Calculated properties

| Compound | Symmetry | Method | Photon energy hν at the 1 per micron onset of direct absorption [eV] | Calculated offset of the absorption onset above the band gap [eV] | Photon energy hν at the 10 per micron onset of direct absorption [eV] | Absorption coefficient at 589 nm from direct transitions [per μm] | Ideal solar cell efficiency for a 0.5 μm thick absorber with direct absorption only [%] |
|---|---|---|---|---|---|---|---|
| Bi6Cr2O15 | Ccc2 | r2SCAN shifted to the HSE06 gap | 3.56 | 0.12 | 3.75 | 0.00 | 1.1 |
| C20H19NO4S | P1, no. 1 | r2SCAN+rVV10 shifted to the HSE06 gap | 3.40 | 0.04 | 4.70 | 0.00 | 1.1 |
| Rb3SnS3 | C2/m, no. 12 | r2SCAN+rVV10 shifted to the HSE06 gap | 3.14 | 0.03 | 3.38 | 0.00 | 3.1 |
| double perovskite Gd2MgTiO6 | - | r2SCAN shifted to the HSE06 gap | 5.15 | 0.13 | 5.30 | 0.00 | 0.0 |
| CeMg2H7 | P4_12_12, no. 92 | r2SCAN shifted to the HSE06 gap | 3.10 | 0.03 | 5.34 | 0.00 | 3.0 |
| Ba2SnSe3F2 | Pnma, no. 62 | r2SCAN+rVV10 shifted to the HSE06 gap | 2.79 | 0.02 | 3.14 | 0.00 | 7.2 |
| C8H13NO3S | P21 | r2SCAN+rVV10 shifted to the HSE06 gap | 5.27 | 0.05 | 5.65 | 0.00 | 0.0 |
| Rb3CaPb2Br9 | P-3m1 | r2SCAN+rVV10 shifted to the HSE06 gap | 3.73 | 0.10 | 3.98 | 0.00 | 0.5 |